{"compound": "CaCu3Ir4O12", "space_group": "Im-3", "system": "compare: mixture", "method": "DFT (PBEsol)", "GGA-PBEsol atomic volume [Å³ per atom]": 10.24, "PBEsol formation energy [eV/atom]": -0.963, "maximum local magnetic moment (PBEsol) [Bohr magnetons]": 0.00}